Simulation summary

K2VCl4F2 (C2/m) by r²SCAN+U+rVV10 -> Néel temperature T_N 1.9 K, magnetic transition temperature (MFA) 4.5 K, Weiss constant θ -4.6 K, magnon bandwidth 2.3 meV, largest spin-wave velocity 1.8 km s⁻¹
K4BeAs2 (R-3m) by r²SCAN+rVV10 and r²SCAN -> electron Fröhlich parameter α_e 1.53, electron polaron binding energy E_p 30 meV, effective mass of the electron polaron 0.38 mₑ, Fröhlich α (holes) 6.75, average LO phonon energy 19 meV
Y6Ge2Te3Se (C2/m) by r²SCAN+rVV10 -> reflectance dip wavelength 410 nm, reflectance at the dip 30 %
Au2AgGe (P4/mmm) by r2SCAN -> shear elastic modulus 16.2 GPa, Young's modulus 46.3 GPa, Poisson's ratio ν 0.43, density ρ 13.4 g/cm^3, bulk modulus B 112 GPa, A_U 3.8
Pd8AuGa2 (C2/m) by r2SCAN -> mean imaginary dielectric constant ε₂ due to interband transitions at wavelengths of 800 to 2500 nm 43
Y2RuIr3P4 (P-4m2) by r2SCAN -> Re ε_r at 633 nm wavelength 5.8, ε_2 at 633 nm 15
ScAuGa5 (P4/mmm) by r2SCAN -> average QTAIM atomic volume of Sc 11.5 Å^3, average QTAIM atomic volume of Au 23.3 Å^3, average QTAIM atomic volume of Ga 18.3 Å^3
Rb3CeU2Se6 (C2/m) by r²SCAN+rVV10 -> ΔE_hull 0.0 meV per atom, cohesive energy E_c 4.68 eV per atom, density ρ 5.75 g/cm^3, ΔE_f with SOC -1.735 eV per atom
SrAgSi3 (I4mm) by PBEsol (remark: without LO-TO splitting) -> ω_max(Γ) 354 cm^-1
LuNpO4 (P4/mmm) by r2SCAN -> m_h (∥ ab) 4.2 mₑ, hole mass parallel to the c-axis 10 mₑ
ScNiCu4 (F-43m) by r2SCAN -> elastic constant C11 213 GPa, elastic constant C12 110 GPa, elastic constant C44 52.8 GPa
InTa2Se4 (Imm2) by r²SCAN+rVV10 -> shear elastic modulus 27.1 GPa, Young's modulus 68.7 GPa, Poisson's ratio ν 0.27, density ρ 7.72 g/cm^3, bulk modulus B 45.5 GPa, A_U 3.1